Calculated properties

r2SCAN meta-GGA predicts that triclinic Lu(ClO4)3·3H2O [P-1, No. 2] has a r2SCAN band gap without spin-orbit coupling of 6.57 eV. r2SCAN meta-GGA predicts that Pd substituting for Cu in AgCu4Bi [F-43m] (1 in 16) has a DOS near E_F (about ±0.4 eV) of 0.281 states/eV per atom. r2SCAN meta-GGA predicts that rhombohedral Th2CN(10-17) [R-3m, No. 166] has an E_vac − E_F of 2.2 eV. r2SCAN meta-GGA predicts that orthorhombic Ca2Ni [Cmcm, No. 63] has a total magnetic moment per atom of 0.0 Bohr magnetons per atom. r2SCAN+rVV10 and r2SCAN gives CdZnTe2 [Cm] a C44 of 16.3 GPa, a C55 of 21.0 GPa, a C66 of 15.2 GPa, a C15 of 7.8 GPa, a C25 of -3.0 GPa and a C35 of -1.2 GPa. r2SCAN meta-GGA gives monoclinic YMg11In [C2/m, No. 12] an electronic DOS at the Fermi energy of 0.34 per eV per atom. r2SCAN meta-GGA predicts that PbBrF [P4/nmm] has an rms displacement of Pb along c at 298 K of 0.152 Å, a Pb RMS displacement ⊥ c at 298 K of 0.128 Å, an rms displacement of Br along c at 298 K of 0.135 Å, a Br RMS displacement ⊥ c at 298 K of 0.123 Å, an rms displacement of F along c at 298 K of 0.131 Å and a F RMS displacement ⊥ c at 298 K of 0.125 Å. r2SCAN meta-GGA predicts that cubic La6TbSe8 [Fm-3m, No. 225] has an intraband plasma energy at the r2SCAN level of 3.45 eV, a r2SCAN resistivity of a square wire of width 8 nm at 300 K of 48.6 μΩ cm, a phonon contribution to the electrical resistivity at 77 K (Ziman formula) of 6.79 μΩ cm, a Drude mean free time of electrons at 300 K from the r2SCAN functional of 11.7 fs, a r2SCAN relative temperature coefficient of the electron-phonon resistivity, d(ln ρ)/dT, at 300 K of 0.348 % per K and a ratio of the largest to the smallest principal resistivity calculated with r2SCAN of 1.00.